Calculations on Pb1 S1 Se1 Sn1 in Cm with vdW-DF3-opt1 yield a unit cell volume of 414.2 Å³ and a number of atoms in the cell of 16.

Calculations on Al1 In5 P6 in P-4m2 with r2SCAN yield a unit cell volume of 297.6 Å³, a number of formula units Z of 1 and a volume per atom of 24.80 Å³.

With OFR2, we obtain for Ag1 In1 Ni2 in P4/mmm a unit cell volume (4 atoms) of 56.36 Å³.

With MACE-MPA-0 (machine-learned potential), we obtain for Au2 Si2 Y1 in I4/mmm a unit cell volume of 188.0 Å³ and a number of atoms in the cell of 10.

With PET-OMat-S (machine-learned potential), we obtain for Al2 C1 Co2 Y2 in C2/m a unit cell volume of 234.6 Å³ and a number of atoms in the cell of 14.

Calculations on tantalum ditelluride in P63/mmc with r2SCAN+rVV10 yield a unit cell volume (6 atoms) of 162.5 Å³.

With r2SCAN, we obtain for Gd2MgO4 in P21/m a unit cell volume of 375.5 Å³ and a number of formula units Z of 4.

With SCAN+rVV10, we obtain for C10H6As4O4 in Fmmm a unit cell volume (Z = 4) of 1351 Å³ and a volume per atom of 14.07 Å³.

Calculations on Ga2 Tl1 in I4/mmm with PBEsol yield a unit cell volume (Z = 2) of 130.1 Å³.

Calculations on NbWS2Se2 in P3m1 with GFN1-xTB (tight binding) yield a unit cell volume of 105.4 Å³ and a number of atoms in the cell of 6.

Calculations on In7 N4 P1 Sb2 in R3m with PBEsol yield a unit cell volume (hexagonal axes, Z = 3) of 872.8 Å³.

With HSE06, we obtain for Ac1 Cl6 Na3 in P21/c a unit cell volume (20 atoms) of 574.4 Å³ and a volume per atom of 28.72 Å³.